S2 Sr3 Te1 (space group Immm), Sᵢ | r2SCAN+rVV10 with HSE06 band edges | transition level (2-/0) above E_v: 2.24 eV | transition level (2-/0) below E_c: 0.40 eV
ordered Mg₀.₇₅Zn₀.₂₅O (space group P4̄3m), Al_{Zn} | r2SCAN with HSE06 band edges (remark: further charges may be stable) | donor level (0/1+) above E_v: 4.33 eV | donor level (0/1+) below E_c: 0.12 eV
copper phosphide (Cu₂P₇) (space group C2/m), Va_{P}, site 8j at 0.02 0.25 0.58 | r2SCAN with HSE06 band edges (remark: further charges may be stable) | acceptor level (1-/0) above E_v: 1.14 eV | acceptor level (1-/0) below E_c: 0.15 eV
Ga4SnSb2Se (space group I-42m), B on Sn's site | r2SCAN+rVV10 with HSE06 band edges | acceptor level (1-/0) above E_v: 0.02 eV | acceptor level (1-/0) below E_c: 0.65 eV
Zn5TeSe4 (space group I-4m2), Zn vacancy, site 4e at 0 0 0.19 | r2SCAN with HSE06 band edges (remark: further charges may be stable) | double acceptor level (2-/1-) above E_v: 1.19 eV | double acceptor level (2-/1-) below E_c: 0.88 eV
h-BN (space group P63/mmc), B on N's site next to N on B's site | PBE0 | donor level (0/1+) above E_v: 0.81 eV | transition level (2-/0) above E_v: 3.46 eV
amorphous SnO2, interstitial O, mean over sites | HSE06 hybrid DFT (remark: this method failed its lab check; a learned potential made the glass) | donor level (0/1+) above E_v: 1.46 eV | donor level (0/1+) below E_c: 0.84 eV | double acceptor level (2-/1-) above E_v: 1.56 eV | double acceptor level (2-/1-) below E_c: 0.75 eV | transition level (2-/0) above E_v: 1.97 eV | transition level (2-/0) below E_c: 0.33 eV
baddeleyite-type HfO₂, Fᵢ–S_{O} | HSE06 hybrid DFT (remark: S_O–F_i(+3) can rearrange into a lower defect; S_O–F_i can rearrange into a lower defect; the host may rearrange around S_O–F_i(+3)) | triple donor level (2+/3+) above E_v: 1.50 eV | triple donor level (2+/3+) below E_c: 4.18 eV
cubic Sc₂O₃ (space group Ia3̄), Zr_{Sc}–Zr_{Sc} | PBE0 | transition level (0/2+) above E_v: 5.12 eV | acceptor level (1-/0) above E_v: 5.90 eV | double acceptor level (2-/1-) above E_v: 6.00 eV
sinoite (Si₂N₂O), Hᵢ–Va_{Si} | HSE06 hybrid DFT (remark: the host may rearrange around v_Si–H_i(-1)) | double acceptor level (2-/1-) above E_v: 3.08 eV | double acceptor level (2-/1-) below E_c: 3.52 eV
Li3NbO4 (space group P2/c), Nb on Li's site, site 2e at 0 0.09 0.25 | DD-RSH-CAM | transition level (4-/2-) above E_v: 5.99 eV | transition level (4-/2-) below E_c: 1.06 eV
α-Al₂O₃, Li_{Al} | HSE06 hybrid DFT (remark: the host may rearrange around Li_Al(+1)) | donor level (0/1+) above E_v: 0.80 eV | donor level (0/1+) below E_c: 7.30 eV
ordered Hg₀.₂₅Cd₀.₇₅Te (space group P4̄m2), Li_{Cd}, site 1d at 0 0 0.5 | HSE06 hybrid DFT | acceptor level (1-/0) above E_v: 0.03 eV | acceptor level (1-/0) below E_c: 1.08 eV
Si, Cᵢ–Sn_{Si} | HSE06 hybrid DFT | donor level (0/1+) above E_v: 0.33 eV | donor level (0/1+) below E_c: 0.82 eV | acceptor level (1-/0) above E_v: 1.07 eV | acceptor level (1-/0) below E_c: 0.08 eV
α-PbO2-type GeO₂ (space group Pbcn), Geᵢ | HSE06 hybrid DFT (remark: further charges may be stable) | transition level (3+/4+) above E_v: 3.29 eV | transition level (3+/4+) below E_c: 0.69 eV | donor level (0/1+) above E_v: 3.96 eV | donor level (0/1+) below E_c: 0.02 eV
BaCaGa4O8 (space group Imm2), K on Ba's site | HSE06 hybrid DFT (remark: further charges may be stable) | acceptor level (1-/0) above E_v: 0.90 eV | acceptor level (1-/0) below E_c: 4.03 eV
aluminum nitride (AlN), Li_{Al}–B_{Al} | PBE0 (remark: the host may rearrange around B_Al–Li_Al(+1)) | donor level (0/1+) above E_v: 1.04 eV
strontium titanium nitride (SrTiN₂) (space group P4/nmm), O_{N}, site 2c at 0.25 0.25 0.68 | HSE06 hybrid DFT (remark: further charges may be stable) | donor level (0/1+) above E_v: 1.96 eV | donor level (0/1+) below E_c: 0.00 eV
Ag2 Ge1 S3 (space group Cmc2₁), vanadium substituting for Ge | r2SCAN with HSE06 band edges | donor level (0/1+) above E_v: 0.50 eV | donor level (0/1+) below E_c: 1.14 eV | acceptor level (1-/0) above E_v: 1.36 eV | acceptor level (1-/0) below E_c: 0.27 eV
high-temperature GeSe2, Dy on Ge's site, site 4e at 0.17 0.15 0.28 | r2SCAN+rVV10 with HSE06 band edges (remark: 4f levels left out) | transition level (1-/1+) above E_v: 0.90 eV | transition level (1-/1+) below E_c: 1.54 eV
Be2Sn2As3P (space group C2), P vacancy | HSE06 hybrid DFT | donor level (0/1+) above E_v: 0.52 eV | donor level (0/1+) below E_c: 0.84 eV | acceptor level (1-/0) above E_v: 0.84 eV | acceptor level (1-/0) below E_c: 0.52 eV
InAlP2 (space group P-4m2), P on In's site | r2SCAN with HSE06 band edges | double acceptor level (2-/1-) above E_v: 2.21 eV | double acceptor level (2-/1-) below E_c: 0.06 eV
2H-WSe₂ (space group P6₃/mmc), Va_{Se}–O_{Se} | HSE06 hybrid DFT | acceptor level (1-/0) above E_v: 1.14 eV | acceptor level (1-/0) below E_c: 0.31 eV
4H-SiC (space group P63mc), Ta on Si's site, site 2a at 0 0 0 | DD-RSH-CAM (remark: further charges may be stable) | donor level (0/1+) above E_v: 2.61 eV | donor level (0/1+) below E_c: 0.75 eV | acceptor level (1-/0) above E_v: 3.28 eV | acceptor level (1-/0) below E_c: 0.08 eV
As2 Ba3 O8 (space group R3̄m), Si_{As} | r2SCAN with HSE06 band edges (remark: further charges may be stable) | acceptor level (1-/0) above E_v: 1.57 eV | acceptor level (1-/0) below E_c: 4.71 eV
yttrium gallium oxide (Y₃Ga₅O₁₂) (space group Ia3̄d), Va_{O} | DD-RSH-CAM (remark: further charges may be stable) | double donor level (1+/2+) above E_v: 4.00 eV | double donor level (1+/2+) below E_c: 2.80 eV | donor level (0/1+) above E_v: 4.20 eV | donor level (0/1+) below E_c: 2.60 eV
Se1 Si2 (space group Cmcm), As_{Se} | HSE06 hybrid DFT | acceptor level (1-/0) above E_v: 0.45 eV | acceptor level (1-/0) below E_c: 0.05 eV
titanium tin oxide (TiSn₃O₈) (space group Immm), Tiᵢ | r2SCAN with HSE06 band edges (remark: further charges may be stable) | transition level (3+/4+) above E_v: 2.31 eV | transition level (3+/4+) below E_c: 1.45 eV | triple donor level (2+/3+) above E_v: 3.18 eV | triple donor level (2+/3+) below E_c: 0.58 eV
Ba2MgGe2O7 (space group P-421m), N on O's site, site 2c at 0 0.5 0.84 | DD-RSH-CAM | donor level (0/1+) above E_v: 2.26 eV | donor level (0/1+) below E_c: 5.46 eV | acceptor level (1-/0) above E_v: 4.12 eV | acceptor level (1-/0) below E_c: 3.60 eV
barium silicide (Ba₂Si) (space group Pnma), P_{Si} | HSE06 hybrid DFT (remark: further charges may be stable) | donor level (0/1+) above E_v: 0.30 eV | donor level (0/1+) below E_c: 0.00 eV
amorphous O₅₇.₁₄Al₂₈.₅₇Mg₁₄.₂₉, Rh_{Mg}, mean over sites | r2SCAN meta-GGA (remark: the same calculation in HSE06 failed its lab check; a learned potential made the glass) | double donor level (1+/2+) above E_v: 0.11 eV | donor level (0/1+) above E_v: 1.75 eV | acceptor level (1-/0) above E_v: 2.93 eV
rhombohedral Ca3SiO5 (space group R3m), Cl on O's site, site 3a at 0 0 0.83 | DD-RSH-CAM (remark: further charges may be stable; The perfect crystal gains by a distortion that a defect or a carrier set off in another calculation, so it is probably unstable at 0 K, and these numbers are for the undistorted form) | donor level (0/1+) above E_v: 6.59 eV | donor level (0/1+) below E_c: 0.07 eV